DFT (r2SCAN) gives Ho3Mg3CuAu2H3 in P-62m a cell volume (12 atoms) of 197.6 Å³. SevenNet-l3i5 (machine-learned potential) predicts that trigonal GaIn₃N₃As in P3m1, trigonal has a volume of the conventional unit cell (8 atoms) of 139.3 Å³. PET-OMat-S (machine-learned potential) gives hexagonal tungsten manganese gallium carbide WMnGaC in P6̄m2, hexagonal a volume of the conventional unit cell (Z = 2) of 98.17 Å³. vdW-DF3-opt2 predicts that tetragonal titanium niobium nitride TiNbN in P4/nmm, tetragonal has a unit cell volume (6 atoms) of 75.97 Å³ and a volume per atom of 12.66 Å³. DFT (PBEsol) predicts that LiAlS2 in P3m1 (remark: doubtful) has a unit cell volume (Z = 1) of 77.98 Å³. DFT (r2SCAN) gives cubic manganese carbide Mn₂₃C₆ in Fm3̄m, cubic a volume of the unit cell (116 atoms) of 1209 Å³. DFT (PBEsol) predicts that Heusler TiRu2Al in Fm-3m has a unit cell volume (Z = 4) of 218.8 Å³ and a volume per atom of 13.67 Å³. vdW-DF2 gives ScAlN2 in P3m1 a unit cell volume of 52.74 Å³ and a number of formula units Z of 1. DFT (LDA) gives trigonal Hf₃C₂N in P3̄m1, trigonal a unit-cell volume of 70.42 Å³ and a number of atoms in the cell of 6. DFT (PBEsol) gives layered LiMoO₂ in R3̄m, rhombohedral a unit cell volume (hexagonal axes) of 105.4 Å³ and a number of atoms in the cell of 12. DFT (LDA) gives trigonal tantalum niobium molybdenum carbide Ta₃NbMo₂C₆ in P3m1, trigonal a cell volume of 127.1 Å³ and a number of formula units Z of 1. PET-MAD-S 1.6 (machine-learned potential) gives cubic silver sulfide Ag₂S in Pn3̄m, cubic a cell volume (6 atoms) of 159.7 Å³ and a volume per atom of 26.62 Å³. DFT (r2SCAN) gives BaMg5Au2 in Immm a unit cell volume of 396.8 Å³ and a number of atoms in the cell of 16. hybrid DFT (HSE06) predicts that monoclinic iridium antimonide IrSb₂ in P2₁/c, monoclinic has a unit cell volume (Z = 4) of 263.3 Å³. r2SCAN+rVV10 gives orthorhombic Rb₂AsH in Cmcm, orthorhombic a volume of the conventional unit cell (Z = 4) of 562.4 Å³. DFT (PBEsol) gives monoclinic As₂S₃ in P2₁/m, monoclinic a unit cell volume of 213.5 Å³, a number of atoms in the cell of 10 and a volume per atom of 21.35 Å³.